{"compound": "hexagonal Hf2S (10-10) with a tetragonal NbP (101) overlayer", "method": "r2SCAN+rVV10", "work of separation [J/m2]": 3.46, "d_min (film–substrate) [Å]": 2.41, "Φ(NbP) − Φ(Hf2S) [eV]": 0.224}
{"compound": "rhombohedral KPrTe2 (10-11) with a cubic MgS (100) overlayer", "method": "r2SCAN+rVV10", "work of separation [J/m2]": 0.25, "d_min (film–substrate) [Å]": 3.11, "interface dipole Δ [eV]": 0.61}